Crystal & Symmetry & Method & Result \\
\hline
Y2NBi & P4/nmm & PBEsol & unit-cell volume (Z = 2) 181.4 Å³; volume per atom 22.68 Å³ \\
AgYGe & P6$_3$mc, no. 186 & PET-OMAD-S (machine-learned potential) & unit-cell volume 121.8 Å³; number of atoms in the cell 6 \\
SnSi$_3$O$_8$ & P2/m, no. 10 & LDA & unit-cell volume 104.3 Å³; number of formula units Z 1 \\
Fe$_2$LaSi$_2$ & I4/mmm, no. 139 & CHGNet 0.3.0 (machine-learned potential) & unit-cell volume (10 atoms) 163.5 Å³ \\
BaSrTiF6 & P3m1 & r2SCAN+U & unit-cell volume (Z = 1) 141.5 Å³ \\
CaTe2 & I4/mcm & r2SCAN & unit-cell volume (Z = 4) 379.8 Å³ \\
AlNaO$_2$ & P6$_3$/mmc, no. 194 & HSE06 & unit-cell volume (8 atoms) 88.58 Å³ \\
WRuO$_5$ & Amm2, no. 38 & PET-OMat-S (machine-learned potential) & unit-cell volume 187.3 Å³; number of formula units Z 2; volume per atom 13.38 Å³ \\
Li2Pt2Ti2O9 & P-1 & r2SCAN & unit-cell volume (Z = 1) 159.1 Å³; volume per atom 10.61 Å³ \\
AlInPt$_2$Mg$_4$ & P$\bar{6}$m2, no. 187 & r2SCAN+SOC & unit-cell volume 149.1 Å³; number of atoms in the cell 8 \\
Si$_2$CGe & Fmm2, no. 42 & r2SCAN & unit-cell volume 261.7 Å³; number of atoms in the cell 16 \\
KCs$_2$P & P6$_3$/mmc, no. 194 & r2SCAN+rVV10 & unit-cell volume (Z = 2) 324.2 Å³ \\
Cd$_3$Pb$_4$Te$_3$Se$_4$ & Cm, no. 8 & PBEsol & unit-cell volume 787.1 Å³; number of atoms in the cell 28; volume per atom 28.11 Å³ \\
CaTiB$_2$O$_6$ & R$\bar{3}$, no. 148 & r2SCAN+U+rVV10 & unit-cell volume (hexagonal axes, 30 atoms) 310.8 Å³ \\
tetragonal TiSrO$_3$ & - & LDA & unit-cell volume 227.8 Å³; number of formula units Z 4 \\
Cd2(CO3)F2 & Pbcn & HSE06 & unit-cell volume 372.2 Å³; number of atoms in the cell 32; volume per atom 11.63 Å³ \\
BaPtH₆ & R3̄m & r2SCAN+rVV10 & unit-cell volume (hexagonal axes, Z = 3) 279.4 Å³; volume per atom 11.64 Å³ \\
HeLu$_{12}$N$_6$ & P$\bar{6}$m2, no. 187 & r2SCAN & unit-cell volume 335.2 Å³; number of atoms in the cell 19 \\
Pt$_2$YLu$_2$ & R$\bar{3}$, no. 148 & r2SCAN & unit-cell volume (hexagonal axes) 1044 Å³; number of atoms in the cell 45 \\
CdHg3S3Se & Amm2 & Stillinger-Weber (force field) & unit-cell volume 411.8 Å³; number of formula units Z 2; volume per atom 25.74 Å³ \\
AuLu$_2$KO$_4$ & P$\bar{3}$m1, no. 164 & r2SCAN & unit-cell volume 123.2 Å³; number of atoms in the cell 8; volume per atom 15.40 Å³ \\
TiRuNiAl & P4mm & PBEsol & unit-cell volume (4 atoms) 52.54 Å³ \\
Ni$_2$AuFe & Pmma, no. 51 & PET-OMat-S (machine-learned potential) & unit-cell volume 103.9 Å³; number of formula units Z 2; volume per atom 12.98 Å³ \\
In$_4$NPAs$_2$ & P3m1, no. 156 & r2SCAN+SOC & unit-cell volume 194.7 Å³; number of formula units Z 1; volume per atom 24.34 Å³ \\
PrLiO$_2$ & P2$_1$/c, no. 14 & r2SCAN & unit-cell volume 203.5 Å³; number of formula units Z 4; volume per atom 12.72 Å³ \\
HfZrTi2O8 & C222 & PET-MAD-S 1.6 (machine-learned potential) & unit-cell volume 306.9 Å³; number of formula units Z 2 \\
NpBrCl$_2$ & Cc, no. 9 & r2SCAN+rVV10 & unit-cell volume (16 atoms) 527.0 Å³ \\
Pd$_7$ZrSm$_8$Sb$_{16}$ & I$\bar{4}$m2, no. 119 & r2SCAN & unit-cell volume 1571 Å³; number of formula units Z 2; volume per atom 24.54 Å³ \\
BAl3P2Sb2 & Cm & HSEsol+SOC & unit-cell volume (Z = 2) 344.4 Å³; volume per atom 21.52 Å³ \\
Nb$_5$Ti$_2$ & C2/m, no. 12 & PBE & unit-cell volume 249.5 Å³; number of formula units Z 2 \\
ThMg$_2$N$_2$ & P$\bar{3}$m1, no. 164 & r2SCAN & unit-cell volume 69.65 Å³; number of formula units Z 1; volume per atom 13.93 Å³ \\
Rh$_5$NiMg$_4$ & P4/mmm, no. 123 & r2SCAN & unit-cell volume (10 atoms) 143.1 Å³; volume per atom 14.31 Å³ \\